DFT results

α-W(110)/Ir2Si(001) stack, coincidence cell 2; r2SCAN+rVV10; work per unit area to separate the interface into two free surfaces 4.93 J m-2; shortest distance across the interface 2.51 angstrom; work function of W minus that of Ir2Si -0.0910 eV
gadolinium aluminum oxide (Gd3AlO6) (Cmc2_1, No. 36), boron in an interstitial position; r²SCAN; binding energy of a single interstitial B atom -4.03 eV; ΔV_rel(B_i) 6.3 Å^3; Δμ_tot of the cell upon incorporation of a single B atom -1 μ_B
La-Zn compound La2Zn3 (P-3m1, No. 164), on the lattice of Sr2Zn3; HSE06; electronic density of states near the Fermi level (within about 0.2 eV) 0.754 states/eV per atom
AlCuSTe (Cc, No. 9), positive charge carriers (holes); HSE06+SOC; maximum S²σ/τ at room temperature for abs(S) ≥ 100 μV/K 4.3 ×10¹⁰ W/(m K² s)
beryllium sulfide (BeS) (R3m, No. 160); r²SCAN; energy above the convex hull 0.0 meV atom⁻¹; cohesive energy 4.60 eV per atom; volumetric mass density 2.36 g cm⁻³; vs experiment: BeS (ZnS type, F-43m): density = 2.36 g/cm³; BeS (zincblende, F-43m): cohesive energy = 4.354 eV per atom
As2Ni3O8 (P-1, No. 2); r2SCAN+U; energy above the convex hull 59 meV atom⁻¹; volumetric mass density 5.39 g cm⁻³; vs experiment: As2Ni3O8 (xanthiosite, P21/c): density = 5.2 g/cm³
amorphous Si79Sc21 oxynitride with 28% N; a learned potential; specific mass 2.769 g cm⁻³; number density of atoms 77.468 atoms/nm³; mean coordination number (CN) of cations 4.298
Ba3Ga10GeO20 (C2/m, No. 12), (100) slab, top layer 2 O, then Ba; r²SCAN; surface formation energy 1.2 J m-2
Pd-Pb-Bi compound Pd2PbBi (Cm, No. 8), (110) slab, top layer Bi, then Pd; r²SCAN; workfunction 4.3 eV
AlInP2(001) [zincblende (100)] on a hafnium triselenide (001) substrate; r2SCAN+rVV10 with HSE06 band edges; valence band offset Ev(AlInP2) − Ev(HfSe3) 0.13 eV; conduction band offset Ec(AlInP2) − Ec(HfSe3) 1.49 eV
La-Cu-Zn compound LaCu2Zn (R3m, No. 160); r²SCAN; Bader volume averaged over La sites 24.8 Å^3; Bader volume averaged over Cu sites 17.3 Å^3; Bader volume averaged over Zn sites 18.4 Å^3
C4H12Br4CuN2 (C2/c, No. 15); r2SCAN+rVV10; cell volume per atom 12 A^3/atom
Ba-Ag-Zn-In compound BaAgZnIn2 (Imm2, No. 44); r²SCAN; reflectance at a wavelength of 450 nm 55 %; reflectance at a wavelength of 550 nm 60 %; reflectance at a wavelength of 633 nm 60 %; reflectance at a wavelength of 650 nm 59 %
strontium calcium selenide (Sr2CaSe3) (P-3m1, No. 164); SOGGA; K0 48 GPa
hafnium platinum aluminum antimonide (Hf2Pt2AlSb) (I-42d, No. 122); r2SCAN+SOC (remark: The undoped crystal's own electrons and holes change the coefficient by 10 μV/K or more up to 10¹⁸ per cm³ at 900 K, and the second set's often at heavier doping and lower temperature too. Those values hang on the gap, and on giving electrons and holes the same relaxation time. HSE06 gives these bands a gap of 1.24 eV); intrinsic σ/τ along the a axis at 600 K 0.00035 ×10¹⁸ per Ω m s; intrinsic σ/τ along the a axis at 900 K 0.019 ×10¹⁸ per Ω m s; intrinsic σ/τ along c at 600 K 0.00030 ×10¹⁸ per Ω m s; intrinsic σ/τ along c at 900 K 0.015 ×10¹⁸ per Ω m s
silver sulfide (Ag2S) (Cmcm, No. 63); r²SCAN; average QTAIM charge of Ag 0.36 e; average QTAIM charge of S -0.72 e
Ca2ZnGa (Amm2); r²SCAN; optical absorption per unit volume of a small spherical particle in water between 400 and 700 nm 33 μm²/μm³; optical absorption per unit volume of a small spherical particle in water between 700 and 1350 nm 4.7 μm²/μm³
Zr-Pd-In compound ZrPdIn (P6_3/mmc, No. 194); r²SCAN; spectral width of the indefinite-permittivity range 0.00 eV; average interband ε₂ between 800 and 2500 nm 29
CaMgO7P2 (P-1, No. 2); r²SCAN; cell volume per atom 11 A^3/atom
magnesium arsenide (MgAs4) (P4_12_12, No. 92), carbon atom occupying an arsenic lattice site, site 8b at 0.07 0.68 0.8, in the growth that favours it most; r2SCAN with HSE06 band edges; E_form at the VBM (q = +1) 2.65 eV; E_form at the VBM (q = 0) 3.01 eV; E_form at the VBM (q = -1) 3.47 eV
Ir-Rh compound IrRh3 (P-6m2, No. 187); v2-sregTM; calculated E_gap 0.0 eV
copper magnesium selenide (Cu2MgSe2) (R-3m, No. 166), positive charge carriers (holes); HSE06+SOC; maximum PF/τ at room temperature 18 ×10¹⁰ W/(m K² s); maximum PF/τ at 600 K 50 ×10¹⁰ W/(m K² s); maximum PF/τ at 900 K 83 ×10¹⁰ W/(m K² s)
GaNO2Zn2 (Cmc2_1, No. 36), (100) slab, top layer ZnO, then GaN; r²SCAN; change in distance of the outermost O atoms from the slab midplane on relaxation -0.03 angstrom; change in distance of the outermost Zn atoms from the slab midplane on relaxation -0.24 angstrom
MgTeO3 (Pnma); r2SCAN shifted to the HSE06 gap; lowest photon energy with direct absorption coefficient α_dir ≥ 1 μm⁻¹ 4.83 eV; calculated E_onset − Eg 0.08 eV; lowest photon energy with direct absorption coefficient α_dir ≥ 10 μm⁻¹ 5.15 eV; coefficient of direct absorption for 589 nm light 0.00 per μm; photovoltaic efficiency limit of a 0.5 μm film from direct optical transitions 0.0 %
Mg-Au-Ga compound Mg2AuGa2 (C2/m, No. 12); r²SCAN; N(EF) with SOC 0.29 per eV per atom
Sr-Sn compound SrSn2 (R-3m, No. 166); r²SCAN; Sr 4d partial density of states at the Fermi level per eV per Sr atom 0.21; Sn 5s partial density of states at the Fermi level per eV per Sn atom 0.014; Sn 5p partial density of states at the Fermi level per eV per Sn atom 0.059
Ti4Fe3Pd (P4/mmm); r²SCAN; Ti 3d partial density of states at the Fermi level per eV per Ti atom 0.59; Fe 3d partial density of states at the Fermi level per eV per Fe atom 0.47; Pd 4d partial density of states at the Fermi level per eV per Pd atom 0.32
sodium lithium iridium oxide (Na2Li2IrO4) (C2/m, No. 12); PBEsol; shear modulus (VRH average) 40.17 GPa; Young's modulus (Voigt–Reuss–Hill average) 102.2 GPa; largest single-site spin moment (m_max) 0.518 μ_B; Poisson's ratio (Hill) 0.272; polycrystalline longitudinal sound velocity 4.953 km/s; transverse acoustic velocity vT in polycrystalline form 2.773 km/s
MoO12Se3Y2 (P-1, No. 2), zirconium atom occupying an yttrium lattice site, site 2i at 0.2 0.18 0.17; r2SCAN with HSE06 band edges (remark: further charges may be stable); E_ZPL (hole capture, initial charge 0) 3.21 eV; lattice reorganization energy λ (h⁺ capture, initial q = 0) 0.87 eV; mean phonon energy Eph for capture of a hole by the 0 charge state 77 meV; Huang–Rhys factor S (lower bound, hole capture, q = 0) 11.3; classical hole capture barrier (q = 0) 1.57 eV; peak photon energy emitted if hole capture by the 0 charge state is radiative 2.34 eV
tin(100)/zirconium monotelluride (11-20) stack, coincidence cell 2; r2SCAN+rVV10; work per unit area to separate the interface into two free surfaces 1.26 J m-2; shortest distance across the interface 2.99 angstrom; work function of Sn minus that of ZrTe 0.405 eV
ReO2F3 (Cmce), (110) surface; r2SCAN+rVV10 (remark: perhaps lowered by a distortion); surface formation energy 0.1 J m-2
cesium palladium iodide (Cs2PdI6) (I4/mmm, No. 139); HSE06; calculated E_gap 1.0 eV